{"formula": "cubic Mo3Ga(111)/rhombohedral SrSn2As2(0001) interface", "xc": "r2SCAN+rVV10", "ideal work of separation [J/m2]": 2.18, "minimum atom–atom distance between film and substrate [Å]": 2.71, "ΔΦ (Mo3Ga relative to SrSn2As2) [eV]": 0.30}
{"formula": "tetragonal BaNb7O9(001)/cubic PtP2(100) interface", "xc": "r2SCAN+rVV10", "remark": "this method failed a lab check: work of separation", "ideal work of separation [J/m2]": 1.67}
{"formula": "hexagonal LaGa2(0001)/hexagonal MoTe2(0001) interface", "xc": "r2SCAN+rVV10", "remark": "this method failed a lab check: work of separation", "ideal work of separation [J/m2]": 1.39}
{"formula": "I4/mcm CuAl2(110) on Pm-3n Nb3Au(111)", "xc": "r2SCAN+rVV10", "ideal work of separation [J/m2]": 3.93, "minimum atom–atom distance between film and substrate [Å]": 2.51, "ΔΦ (CuAl2 relative to Nb3Au) [eV]": 0.51}
{"formula": "cubic YNi2(111)/orthorhombic SiSe2(010) interface", "xc": "r2SCAN+rVV10", "remark": "this method failed a lab check: work of separation", "ideal work of separation [J/m2]": 2.31}
{"formula": "cubic BN(100)/monoclinic BiVO4(010) interface", "xc": "r2SCAN+rVV10", "ideal work of separation [J/m2]": 3.93, "minimum atom–atom distance between film and substrate [Å]": 1.47, "interfacial dipole energy [eV]": 2.49}
{"formula": "cubic Pd(100)/cubic Sc2O3(110) interface", "xc": "r2SCAN+rVV10", "remark": "this method failed a lab check: work of separation", "ideal work of separation [J/m2]": 1.46}
{"formula": "P6/mmm BaAg5(11-21) on Fm-3m Cu(110), fit 3", "xc": "r2SCAN+rVV10", "ideal work of separation [J/m2]": 2.21, "minimum atom–atom distance between film and substrate [Å]": 2.51, "ΔΦ (BaAg5 relative to Cu) [eV]": -1.22}